First-principles data

Q: What does DFT-r2SCAN give for CMgZr₃ (space group Cmcm)?
A: The imaginary part of the interband dielectric function at 3 eV is 12 and the imaginary part of the interband dielectric function at 5 eV is 7.0.

Q: What does DFT-r2SCAN give for Ca₃GePt₃ (space group C2/m)?
A: The imaginary part of the interband dielectric function at 0.5 eV is 54, the imaginary part of the interband dielectric function at 0.75 eV is 42, the imaginary part of the interband dielectric function at 1 eV is 32, the imaginary part of the interband dielectric function at 1.25 eV is 21, the imaginary part of the interband dielectric function at 1.5 eV is 20 and the imaginary part of the interband dielectric function at 2 eV is 13.

Task: estimate the DFT-r2SCAN result for AuNRuSr₂ (space group P4/mmm).
Answer: imaginary part of the interband dielectric function at 0.5 eV 19, imaginary part of the interband dielectric function at 0.75 eV 25, imaginary part of the interband dielectric function at 1 eV 23, imaginary part of the interband dielectric function at 1.25 eV 19, imaginary part of the interband dielectric function at 1.5 eV 14 and imaginary part of the interband dielectric function at 2 eV 9.2

Q: What does r²SCAN+rVV10 give for As₄LaTh₃ (space group Cmmm)?
A: The imaginary part of the interband dielectric function at 3 eV is 7.4 and the imaginary part of the interband dielectric function at 5 eV is 8.7.